Crystal; Symmetry; Theory; Result
BaLaAg2; Pmn2_1; r²SCAN; "reflection dip wavelength λ_dip 460 nm; minimum reflectance of the dip 44 %"
LaInS2; P63/mmc; r2SCAN+rVV10; "pressure coefficient of the band gap dE_g/dP -47.2 meV/GPa; calculated volumetric deformation potential of the energy gap 2.05 eV; calculated dE_g^dir/d ln V 5.87 eV; bulk modulus under hydrostatic loading 43.4 GPa"